| Crystal | Space group | Case | Theory | ΔE_ads of O (HSE06-D4) [eV] |
|---|---|---|---|---|
| Ta2V3C4 | C2/m, monoclinic | (31-2) surface plane | the study of adsorption in HSE06+D4 (starting from r²SCAN's structures) | -1.27 |
| Ta2Ru3Hg2 | I4/mmm | (001) surface | the study of adsorption in HSE06+D4 (starting from r²SCAN's structures) | 2.34 |
| ZrVSi | P4/nmm | (001) surface | the study of adsorption in HSE06+D4 (starting from r²SCAN's structures) | -1.79 |